Simulation summary

CsCaLaTe3 (Cmcm) (element: Cs) was studied in PBEsol, where its lowest PBEsol frequency among zone-center optical phonons and cell-doubling modes equals 11 cm⁻¹.